Calculated properties

r2SCAN+D3(BJ) run on CuAlCl4 [C2] finished: cell volume V (Z = 2) = 282.1 Å³
r²SCAN run on tetragonal rubidium uranate [I4/mmm] finished: cell volume V (Z = 2) = 265.4 Å³, volume per atom = 18.96 Å³
PBEsol run on tetragonal Cu6Co2Al5Se12 [P-4m2] finished: cell volume V = 504.3 Å³, number of formula units Z = 1, volume per atom = 20.17 Å³
HSE06 run on cubic calcium nitride hydride [Fd-3m] finished: cell volume V = 1022 Å³, number of atoms in the cell = 64
PET-OMat-S (machine-learned potential) run on rhombohedral aluminum [R-3m] finished: cell volume V (hexagonal axes) = 148.2 Å³, number of atoms in the cell = 9, volume per atom = 16.47 Å³
MACE-MPA-0 (machine-learned potential) run on tetragonal BaSrZrTiO6 [I-4] finished: cell volume V (20 atoms) = 276.1 Å³
r2SCAN+U run on rhombohedral Zn2VPO6 [R3] finished: cell volume V (hexagonal axes) = 273.6 Å³, number of atoms in the cell = 30
r²SCAN run on triclinic Zr11NbSbTe3 [P1] finished: cell volume V = 363.0 Å³, number of atoms in the cell = 16
r²SCAN run on Ti4MoN4 [I4/m] finished: cell volume V = 187.0 Å³, number of formula units Z = 2, volume per atom = 10.39 Å³
r²SCAN run on monoclinic Ga5Sb3N5As3 [Pm] finished: cell volume V (Z = 1) = 281.9 Å³
r2SCAN+D3(BJ) run on triclinic nitrogen [P-1] (remark: doubtful) finished: cell volume V = 84.33 Å³, number of atoms in the cell = 4
PBEsol+U run on AgCl [P63mc] finished: cell volume V (4 atoms) = 101.7 Å³
r²SCAN run on tetragonal Mg2NbNi9 [P4/mmm] finished: cell volume V = 141.7 Å³, number of atoms in the cell = 12
r2SCAN+rVV10 run on NaO2 [Pnnm] finished: cell volume V = 77.10 Å³, number of formula units Z = 2, volume per atom = 12.85 Å³
PBEsol run on monoclinic Cu2MnSnSSe3 [Cm] finished: cell volume V = 351.5 Å³, number of formula units Z = 2
r2SCAN+rVV10 run on orthorhombic Mg2InPSe2 [Imm2] finished: cell volume V = 313.0 Å³, number of formula units Z = 2
PBEsol run on cubic Mn2IrIn [F-43m] finished: cell volume V (16 atoms) = 236.5 Å³, volume per atom = 14.78 Å³
HSE06 run on tetragonal Fe6SnGe [P4/mmm] finished: cell volume V (8 atoms) = 109.5 Å³, volume per atom = 13.69 Å³
r²SCAN run on cubic Sc2RuRh [Fm-3m] finished: cell volume V (Z = 4) = 261.8 Å³
r2SCAN+rVV10 run on orthorhombic CsSnI2Cl [Pnma] finished: cell volume V = 772.2 Å³, number of formula units Z = 4, volume per atom = 38.61 Å³
PBE0 run on C15 ZrV2 finished: cell volume V = 427.7 Å³, number of atoms in the cell = 24
rev-vdW-DF2 run on VSn3Se8 [P-3m1] finished: cell volume V (Z = 1) = 293.6 Å³, volume per atom = 24.47 Å³
r2SCAN+U run on triclinic Ag3Co2F7 [P-1] finished: cell volume V = 157.6 Å³, number of formula units Z = 1
revPBE+D3 run on trigonal Hg4S3Se [P3m1] finished: cell volume V (8 atoms) = 210.2 Å³
r²SCAN run on tetragonal Cd5In2Te8 [I-4m2] finished: cell volume V (30 atoms) = 1070 Å³
HSEsol run on trigonal SrCu2ThTe4 [P-3m1] finished: cell volume V (Z = 1) = 238.4 Å³
SevenNet-l3i5 (machine-learned potential) run on tetragonal Ba4Sr2AlGaO2 [I4/mmm] finished: cell volume V = 636.8 Å³, number of atoms in the cell = 20
r2SCANh run on rhombohedral Ca12Bi7GaGe12O48 [R-3] finished: cell volume V (hexagonal axes) = 3192 Å³, number of atoms in the cell = 240, volume per atom = 13.30 Å³
rev-vdW-DF2 run on monoclinic PdSiS4 [P2/m] finished: cell volume V = 110.4 Å³, number of formula units Z = 1
PBEsol run on trigonal In2AlP3 [P3m1] finished: cell volume V (Z = 1) = 141.9 Å³
r2SCAN+rVV10 run on triclinic C19H11Cl2MnN3 [P-1] finished: cell volume V = 786.2 Å³, number of formula units Z = 2
PBEsol run on CdI2-type magnesium iodide [P-3m1] finished: cell volume V = 103.8 Å³, number of atoms in the cell = 3